compound & space group & functional & result \\
\hline
ZnNa2GeO4 & C222_1 & GGA-PBEsol & cell volume 433.3 Å³; number of atoms in the cell 32; volume per atom 13.54 Å³ \\
In2Ag4MgCa & R-3m & r²SCAN & cell volume (hexagonal axes) 486.0 Å³; number of formula units Z 3 \\